Simulation summary

rhombohedral BiFeO3 (11-20)/cubic CeO2 (110) heterointerface by r²SCAN+rVV10 with HSE06 band edges => valence offset (film less substrate) 0.807 eV, conduction offset (film less substrate) 0.710 eV
cubic SrTiO3 (100)/tetragonal Cu2HgSiTe4 (001) heterointerface by r²SCAN+rVV10 with HSE06 band edges => valence offset (film less substrate) -1.83 eV, conduction offset (film less substrate) 0.811 eV
monoclinic Nb2O5 (100)/tetragonal CdAs2 (100) heterointerface, fit 2 by r²SCAN+rVV10 with HSE06 band edges => valence offset (film less substrate) -3.79 eV, conduction offset (film less substrate) -0.595 eV
hexagonal WS2 (0001)/orthorhombic SrSi6N8 (010) heterointerface by r²SCAN+rVV10 with HSE06 band edges => valence offset (film less substrate) 1.46 eV, conduction offset (film less substrate) -1.48 eV
cubic CaO (100)/SnSe (010) [Cmcm] heterointerface by r²SCAN+rVV10 with HSE06 band edges => valence offset (film less substrate) -1.96 eV, conduction offset (film less substrate) 2.86 eV
cubic KZnF3 (110)/orthorhombic LaInO3 (100) heterointerface by r²SCAN+rVV10 with HSE06 band edges => valence offset (film less substrate) -1.70 eV, conduction offset (film less substrate) 0.33 eV
rhombohedral Sr2NI (10-11)/chalcopyrite MgGeP2 (110) heterointerface by r²SCAN+rVV10 with HSE06 band edges => valence offset (film less substrate) -0.03 eV, conduction offset (film less substrate) 0.69 eV
orthorhombic Rb2Se3 (110)/orthorhombic La3TaO7 (110) heterointerface by r²SCAN+rVV10 with HSE06 band edges => valence offset (film less substrate) 0.808 eV, conduction offset (film less substrate) -2.58 eV